Computed values

Within r²SCAN+rVV10, Rb6O2Se in P31m is found to have a mean on-site interatomic force constant (IFC) for Rb of 41 N/m, a mean on-site interatomic force constant (IFC) for O of 54 N/m and a mean on-site interatomic force constant (IFC) for Se of 44 N/m. Within DFT (r2SCAN), KAsF6 (potassium hexafluoroarsenate) in R-3 is found to have a mean on-site interatomic force constant (IFC) for K of 27 N/m, a mean on-site interatomic force constant (IFC) for As of 847 N/m and a mean on-site interatomic force constant (IFC) for F of 188 N/m. BaAl(BO3)F2 (BABF) in P63/m was studied in DFT (r2SCAN), where its mean on-site interatomic force constant (IFC) for Ba equals 88 N/m, its mean on-site interatomic force constant (IFC) for Al equals 410 N/m, its mean on-site interatomic force constant (IFC) for B equals 650 N/m, its mean on-site interatomic force constant (IFC) for O equals 372 N/m and its mean on-site interatomic force constant (IFC) for F equals 109 N/m. In11La5Ni6 in Cmmm was studied in DFT (r2SCAN), where its mean on-site interatomic force constant (IFC) for La equals 90 N/m, its mean on-site interatomic force constant (IFC) for Ni equals 74 N/m and its mean on-site interatomic force constant (IFC) for In equals 93 N/m. Ag2HgSe4Sn in Pmn21 was studied in r²SCAN+rVV10, where its mean on-site interatomic force constant (IFC) for Ag equals 51 N/m, its mean on-site interatomic force constant (IFC) for Hg equals 62 N/m, its mean on-site interatomic force constant (IFC) for Sn equals 180 N/m and its mean on-site interatomic force constant (IFC) for Se equals 113 N/m. MgTiRh4Zn2 in P4/mmm was studied in DFT (r2SCAN), where its mean on-site interatomic force constant (IFC) for Mg equals 134 N/m, its mean on-site interatomic force constant (IFC) for Ti equals 127 N/m, its mean on-site interatomic force constant (IFC) for Rh equals 161 N/m and its mean on-site interatomic force constant (IFC) for Zn equals 133 N/m. Within DFT (r2SCAN), Hf2Ni in I4/mcm is found to have a mean on-site interatomic force constant (IFC) for Hf of 119 N/m and a mean on-site interatomic force constant (IFC) for Ni of 108 N/m. FeGeHf in P-62m was studied in DFT (r2SCAN), where its mean on-site interatomic force constant (IFC) for Hf equals 186 N/m, its mean on-site interatomic force constant (IFC) for Fe equals 132 N/m and its mean on-site interatomic force constant (IFC) for Ge equals 203 N/m. Ca3N2 (calcium nitride) in C2/m was studied in DFT (r2SCAN), where its mean on-site interatomic force constant (IFC) for Ca equals 124 N/m and its mean on-site interatomic force constant (IFC) for N equals 109 N/m. LaP5O14 (lanthanum pentaphosphate) in P21/c was studied in DFT (r2SCAN), where its mean on-site interatomic force constant (IFC) for La equals 193 N/m, its mean on-site interatomic force constant (IFC) for P equals 1036 N/m and its mean on-site interatomic force constant (IFC) for O equals 402 N/m. melilite-type Eu2MgO7Si2 was studied in DFT (r2SCAN), where its mean on-site interatomic force constant (IFC) for Eu equals 107 N/m, its mean on-site interatomic force constant (IFC) for Mg equals 231 N/m, its mean on-site interatomic force constant (IFC) for Si equals 740 N/m and its mean on-site interatomic force constant (IFC) for O equals 289 N/m. Nb4SiTe4 in Pbam was studied in r²SCAN+rVV10, where its mean on-site interatomic force constant (IFC) for Nb equals 235 N/m, its mean on-site interatomic force constant (IFC) for Si equals 279 N/m and its mean on-site interatomic force constant (IFC) for Te equals 108 N/m. Cu2LiS4Sb in I-42m was studied in DFT (r2SCAN), where its mean on-site interatomic force constant (IFC) for Li equals 47 N/m, its mean on-site interatomic force constant (IFC) for Cu equals 60 N/m, its mean on-site interatomic force constant (IFC) for Sb equals 239 N/m and its mean on-site interatomic force constant (IFC) for S equals 126 N/m. PbCl2-type thorium disulfide in Pnma was studied in DFT (r2SCAN), where its mean on-site interatomic force constant (IFC) for Th equals 154 N/m and its mean on-site interatomic force constant (IFC) for S equals 110 N/m. Within DFT (r2SCAN), Ag2O2Pd in Immm is found to have a mean on-site interatomic force constant (IFC) for Ag of 78 N/m, a mean on-site interatomic force constant (IFC) for Pd of 315 N/m and a mean on-site interatomic force constant (IFC) for O of 148 N/m. orthorhombic Ni3Ta was studied in DFT (r2SCAN), where its mean on-site interatomic force constant (IFC) for Ta equals 210 N/m and its mean on-site interatomic force constant (IFC) for Ni equals 155 N/m. Cs3F9Rh2 in P63/mmc was studied in DFT (r2SCAN), where its mean on-site interatomic force constant (IFC) for Cs equals 30 N/m, its mean on-site interatomic force constant (IFC) for Rh equals 592 N/m and its mean on-site interatomic force constant (IFC) for F equals 126 N/m. orthorhombic gadolinium pyrosilicate in Pnma was studied in DFT (r2SCAN), where its mean on-site interatomic force constant (IFC) for Gd equals 210 N/m, its mean on-site interatomic force constant (IFC) for Si equals 743 N/m and its mean on-site interatomic force constant (IFC) for O equals 295 N/m. Within r²SCAN+rVV10, double perovskite cesium sodium yttrium chloride is found to have a mean on-site interatomic force constant (IFC) for Cs of 19 N/m, a mean on-site interatomic force constant (IFC) for Na of 46 N/m, a mean on-site interatomic force constant (IFC) for Y of 182 N/m and a mean on-site interatomic force constant (IFC) for Cl of 55 N/m. Al20ErV2 in Fd-3m was studied in DFT (r2SCAN), where its mean on-site interatomic force constant (IFC) for Er equals 83 N/m, its mean on-site interatomic force constant (IFC) for V equals 231 N/m and its mean on-site interatomic force constant (IFC) for Al equals 109 N/m. Within DFT (r2SCAN), AgAlSSe in Cc is found to have a mean on-site interatomic force constant (IFC) for Ag of 45 N/m, a mean on-site interatomic force constant (IFC) for Al of 185 N/m, a mean on-site interatomic force constant (IFC) for Se of 139 N/m and a mean on-site interatomic force constant (IFC) for S of 152 N/m. EuZn2As2 in P-3m1 was studied in DFT (r2SCAN), where its mean on-site interatomic force constant (IFC) for Eu equals 78 N/m, its mean on-site interatomic force constant (IFC) for Zn equals 71 N/m and its mean on-site interatomic force constant (IFC) for As equals 122 N/m. C2InLiN4 in Pbcn was studied in DFT (r2SCAN), where its mean on-site interatomic force constant (IFC) for Li equals 27 N/m, its mean on-site interatomic force constant (IFC) for In equals 224 N/m, its mean on-site interatomic force constant (IFC) for C equals 886 N/m and its mean on-site interatomic force constant (IFC) for N equals 509 N/m. F6GaMg in Fm-3m was studied in DFT (r2SCAN), where its mean on-site interatomic force constant (IFC) for Mg equals 145 N/m, its mean on-site interatomic force constant (IFC) for Ga equals 237 N/m and its mean on-site interatomic force constant (IFC) for F equals 112 N/m. Within r²SCAN+rVV10, AlSe3Si in P-31m is found to have a mean on-site interatomic force constant (IFC) for Al of 102 N/m, a mean on-site interatomic force constant (IFC) for Si of 278 N/m and a mean on-site interatomic force constant (IFC) for Se of 134 N/m. Within DFT (r2SCAN), Mg6S5Se in C2/m is found to have a mean on-site interatomic force constant (IFC) for Mg of 75 N/m, a mean on-site interatomic force constant (IFC) for Se of 115 N/m and a mean on-site interatomic force constant (IFC) for S of 104 N/m. Within r²SCAN+U, Fe2O12P3 in R-3c is found to have a mean on-site interatomic force constant (IFC) for Fe of 164 N/m, a mean on-site interatomic force constant (IFC) for P of 701 N/m and a mean on-site interatomic force constant (IFC) for O of 304 N/m. Within DFT (r2SCAN), Mg2HfO4 in C2/m is found to have a mean on-site interatomic force constant (IFC) for Mg of 210 N/m, a mean on-site interatomic force constant (IFC) for Hf of 366 N/m and a mean on-site interatomic force constant (IFC) for O of 219 N/m. Within DFT (r2SCAN), YSF (yttrium fluorosulfide) in Pnma is found to have a mean on-site interatomic force constant (IFC) for Y of 171 N/m, a mean on-site interatomic force constant (IFC) for S of 111 N/m and a mean on-site interatomic force constant (IFC) for F of 109 N/m. K3NpO4 in P2/c was studied in DFT (r2SCAN), where its mean on-site interatomic force constant (IFC) for K equals 53 N/m, its mean on-site interatomic force constant (IFC) for Np equals 479 N/m and its mean on-site interatomic force constant (IFC) for O equals 124 N/m. TcO3F in P21/c was studied in r²SCAN+rVV10, where its mean on-site interatomic force constant (IFC) for Tc equals 997 N/m, its mean on-site interatomic force constant (IFC) for O equals 311 N/m and its mean on-site interatomic force constant (IFC) for F equals 146 N/m. Within DFT (r2SCAN), stannite Cu2HgSnSe4 in I-42m is found to have a mean on-site interatomic force constant (IFC) for Cu of 58 N/m, a mean on-site interatomic force constant (IFC) for Hg of 62 N/m, a mean on-site interatomic force constant (IFC) for Sn of 165 N/m and a mean on-site interatomic force constant (IFC) for Se of 119 N/m.